First-principles data

GGA-PBE predicts that Rh2O3 (R-3c) has a unit cell volume (hexagonal axes) of 325.5 Å³, a number of formula units Z of 6 and a volume per atom of 10.85 Å³.
SevenNet-l3i5 (machine-learned potential) predicts that the lanthanum nickel zirconium oxide La2NiZrO6 (P4/mmm) has a cell volume of 134.1 Å³ and a number of formula units Z of 1.
HSE predicts that the rhodium boride Rh2B (P4_2/mnm) has a unit cell volume (Z = 2) of 72.48 Å³.
PET-MAD-S 1.6 (machine-learned potential) gives CaCd2PSb (P3m1) a unit cell volume of 127.7 Å³ and a number of atoms in the cell of 5.
PET-OMat-S (machine-learned potential) gives Al4N3P (P3m1) a unit cell volume of 101.0 Å³, a number of formula units Z of 1 and a volume per atom of 12.63 Å³.
LAK gives CaSnO3 (Pnma) a volume of the conventional unit cell (Z = 4) of 253.0 Å³ and a volume per atom of 12.65 Å³.
HSE predicts that intermetallic Ta2CoNi5Al4 (I4/mmm) has a cell volume of 296.4 Å³ and a number of atoms in the cell of 24.
r2SCAN+rVV10 gives Cd4AsPI2 (I-42m) a cell volume of 514.9 Å³, a number of atoms in the cell of 16 and a volume per atom of 32.18 Å³.
r2SCAN+rVV10 predicts that InGe2Te3 (Immm) has a volume of the conventional unit cell (12 atoms) of 328.8 Å³.
rVV10 predicts that SbClBr2 (P1) (remark: doubtful: it relaxed to a cell whose proportions differ from the given one's by over 8%) has a cell volume (8 atoms) of 266.8 Å³.
GGA-PBEsol predicts that Mn2Pd8Ga (C2/m) (remark: not the ground state) has a volume of the unit cell of 316.5 Å³ and a number of formula units Z of 2.
SOGGA gives the indium gallium aluminum arsenide InGa2AlAs4 (I-4) a conventional cell volume of 380.2 Å³, a number of formula units Z of 2 and a volume per atom of 23.76 Å³.
r2SCAN+rVV10 predicts that the copper zinc indium sulfide Cu2ZnIn2S5 (Cm) has a cell volume V (Z = 2) of 412.4 Å³ and a volume per atom of 20.62 Å³.
PET-OMat-S (machine-learned potential) predicts that Na2V2Br5Cl (Amm2) (remark: not the ground state) has a volume of the conventional unit cell of 616.7 Å³ and a number of formula units Z of 2.
r²SCAN gives BaFe2P2O8 (P-1) a volume of the unit cell (13 atoms) of 159.4 Å³.
GGA-PBE gives the cesium telluride CsTe (P-62m) a unit-cell volume (12 atoms) of 664.8 Å³.
r²SCAN gives Sc2PtB3C3Bi (R3) a unit cell volume (hexagonal axes) of 425.4 Å³ and a number of atoms in the cell of 30.
MACE-MPA-0 (machine-learned potential) predicts that SrAgZn2In (Imm2) has a cell volume V (Z = 2) of 235.1 Å³.
rVV10 gives Ge2TeSe (Pmc2_1) a cell volume (8 atoms) of 220.6 Å³.
BLYP gives Ca(OH)2 (P-3m1) a unit-cell volume of 60.30 Å³ and a number of formula units Z of 1.
MACE-MPA-0 (machine-learned potential) gives the tin germanide SnGe2 (I4_1/amd) a cell volume V of 324.0 Å³ and a number of formula units Z of 4.
GGA-PBEsol gives the chromium germanide Cr3Ge (Fm-3m) a unit cell volume (16 atoms) of 190.7 Å³ and a volume per atom of 11.92 Å³.
HSE gives the magnesium mercury sulfide Mg3HgS4 (Pmm2) a unit cell volume of 187.2 Å³ and a number of formula units Z of 1.
HSE gives La2O3 (R-3c) a conventional cell volume (hexagonal axes) of 526.7 Å³ and a number of atoms in the cell of 30.